[r2SCAN] wolframite InO₄Ta, -1% [010] uniaxial strain: ε(0) = 17.0
[r2SCAN] P₂Sr in P2₁/c, No. 14: ε(0) = 15.3
[r2SCAN] MoNb₂O₈ in P1, No. 1: ε(0) = 22.6
[r2SCAN+U and HSE06] Ca₂NiO₆Sb in P1̄, No. 2: ε(0) = 15.4
[r2SCAN] ilmenite-type LiAsO3 in R-3: ε(0) = 10.1
[r2SCAN and r2SCAN+rVV10] BiSe₂ in C2/m, No. 12: ε(0) = 48.9
[r2SCAN] AgCdCuS₄Si in I4̄, No. 82: ε(0) = 9.5
[r2SCAN] NaP in P212121: ε(0) = 12.8
[r2SCAN+U and HSE06] La₂MnO₆V in P2₁/c, No. 14: ε(0) = 32.9
[r2SCAN] Ag₂CdS₂Se₂Si in Fmm2, No. 42: ε(0) = 9.7
[PBEsol] InOF in P21/c, on the lattice of ScOF (remark: doubtful): ε(0) = 9.6
[r2SCAN] YGa2AlN4 in I-4: ε(0) = 11.1
[r2SCAN] BeF₄Sr in P2₁/c, No. 14: ε(0) = 7.3
[PBEsol] BeMg₃STe₃ in R3m, No. 160: ε(0) = 8.5
[r2SCAN and r2SCAN+rVV10] Sn2SeS in Pmc21: ε(0) = 30.0
[r2SCAN+U, with HSE06's ε∞] popovite (As₂Cu₅O₁₀): ε(0) = 9.3